Simulation summary

formula	space group	method	result
Sr2AgPH2	P63/mmc	r2SCAN+rVV10	cell volume V 242.6 Å³; number of atoms in the cell 12
Ba6Pt2Se	R3	r2SCAN meta-GGA	cell volume V (hexagonal axes, 27 atoms) 1250 Å³; volume per atom 46.30 Å³
Li2HfTiRhIrGeSi	R3m	r2SCAN meta-GGA	cell volume V (hexagonal axes) 338.6 Å³; number of formula units Z 3; volume per atom 14.11 Å³
K4AgAuBi2	C2/m	r2SCAN meta-GGA	cell volume V 566.8 Å³; number of formula units Z 2
Pb8TeSSe6	P2/m	r2SCAN meta-GGA	cell volume V 476.5 Å³; number of formula units Z 1
NbMoReS6	Cm	r2SCAN+D3(BJ)-ATM	cell volume V 330.7 Å³; number of formula units Z 2
CuBiF4	R-3m	PET-MAD-S 1.6 (machine-learned potential)	cell volume V (hexagonal axes) 252.3 Å³; number of atoms in the cell 18; volume per atom 14.02 Å³
chalcopyrite AgAlSe2	I-42d	DFT (PBE)	cell volume V 404.3 Å³; number of atoms in the cell 16; volume per atom 25.27 Å³
LiLuO2	Pca21	r2SCAN meta-GGA	cell volume V (16 atoms) 178.7 Å³; volume per atom 11.17 Å³
Co2WSi2	Fmmm	WC	cell volume V (20 atoms) 244.8 Å³
o-SiP	-	HSEsol	cell volume V 998.4 Å³; number of formula units Z 24
CeYSc2O6	Pmn21	r2SCAN+U	cell volume V 254.2 Å³; number of formula units Z 2; volume per atom 12.71 Å³
ZnAl2S4	Pc	r2SCAN+rVV10	cell volume V (Z = 2) 289.5 Å³
Ti5Sb	Cmmm	DFT (PBEsol)	cell volume V (12 atoms) 205.6 Å³; volume per atom 17.14 Å³
CaPbSn2O6	Pmm2	SevenNet-l3i5 (machine-learned potential)	cell volume V (Z = 1) 140.3 Å³
Li2Cu3Be	P4/mmm	r2SCAN meta-GGA	cell volume V (6 atoms) 69.54 Å³